According to PBE, epsilon-TiH₂ (at 2.5 GPa) has an electronic DOS in a window of about ±0.2 eV centered on the Fermi energy of 0.379 states/eV per atom, a mean Fermi velocity ⟨v_F⟩ of 2.507 10⁵ m/s, a directionally averaged bare plasma frequency of 3.129 eV, an unscreened plasma energy in the basal plane of 3.058 eV, a Drude ħω_p (c-axis component) of 3.266 eV and a ρ_0λ averaged over transport directions of 15.51 10⁻¹⁶ Ω m².